| Crystal | Space group | Case | Functional | Seebeck coefficient with 10¹⁹ electrons per cm³ at 900 K, with scattering in proportion to the density of states [μV/K] | Seebeck coefficient with 10¹⁹ holes per cm³ at 900 K, with scattering in proportion to the density of states [μV/K] |
|---|---|---|---|---|---|
| Bi<sub>3</sub>W<sub>2</sub>SbO<sub>12</sub> | P1 | temperature: 900, doping: 19 | scattering in proportion to the density of states in r2SCAN with spin-orbit coupling | -435 | 520 |
| chalcopyrite AgGaSe<sub>2</sub> | - | temperature: 900, bands: hse06, doping: 19 | Boltzmann transport with scattering in proportion to the density of states (r2SCAN's bands fitted to HSE06's, with spin-orbit coupling) | -129 | 358 |